DFT results

Pd2In3Sn (C222_1) was studied in r²SCAN, where its cell volume V (Z = 4) equals 511.9 Å³ and its volume per atom equals 21.33 Å³.